Computed values

- MgZr5P6 (space group C2/m, #12): r2SCAN volume of the conventional unit cell (24 atoms) 446.2 Å³
- Cu2GaFeTe4 (space group I-4, #82): MACE-MPA-0 (machine-learned potential) volume of the unit cell (Z = 2) 442.8 Å³
- K2Co2PdSe4 (space group Fmmm, #69): r2SCAN conventional cell volume (36 atoms) 875.2 Å³
- VTeO3F (space group P2_1/m, #11): PBE+U cell volume V 170.6 Å³, number of formula units Z 2, volume per atom 14.22 Å³
- PuGa (space group I4/mmm, #139): r2SCAN (remark: doubtful: it relaxed to a cell whose proportions differ from the given one's by over 8%) unit cell volume (16 atoms) 352.2 Å³
- RbScOF2 (space group P4/mmm, #123): r2SCAN unit cell volume (5 atoms) 73.30 Å³
- Sr2FeSn2O7 (space group P-42_1m, #113): PBE+U unit cell volume 422.9 Å³, number of atoms in the cell 24
- Ga5As3Se3 (space group Cm, #8): r2SCAN volume of the unit cell (Z = 2) 524.5 Å³
- KBiSeTe (space group R3m): HSE06 conventional cell volume (hexagonal axes) 404.6 Å³, number of atoms in the cell 12, volume per atom 33.71 Å³
- Ga2S2Se (space group Cc, #9): rSCAN unit cell volume 465.4 Å³, number of atoms in the cell 20, volume per atom 23.27 Å³
- Ba2Nb2O5 (space group Cmcm, #63): r2SCAN conventional cell volume (108 atoms) 1645 Å³, volume per atom 15.23 Å³
- eta-AuSn4 (space group Ccce, #68): r2SCAN cell volume (Z = 4) 510.7 Å³
- CaCo2SiGe (space group Fmm2, #42): HISS conventional cell volume (Z = 4) 301.3 Å³
- Hf2N2O (space group Cm, #8): PBEsol volume of the conventional unit cell 348.7 Å³, number of formula units Z 6
- CaGaP (space group P4/nmm, #129): SevenNet-l3i5 (machine-learned potential) volume of the conventional unit cell (Z = 2) 138.6 Å³, volume per atom 23.11 Å³
- BaGa4 (space group I4/mmm): PBE volume of the unit cell 230.9 Å³, number of atoms in the cell 10, volume per atom 23.09 Å³